Simulation summary

Sb4Se3S3 (Pmc21) / r²SCAN+rVV10 / splitting of the top two valence bands: 0.00 eV